Computed values

Crystal	Space group	Theory	Vzz at the O nucleus [×10²¹ V/m²]	EFG asymmetry parameter η at the O site	Magnitude of the O quadrupole coupling constant [MHz]	Highest ν_NQR(O) [MHz]	Vzz at the I nucleus [×10²¹ V/m²]	EFG asymmetry parameter η at the I site
Ra2OIF	C2/m	r²SCAN+rVV10	1.16	0.87	0.720	0.195	3.75	0.90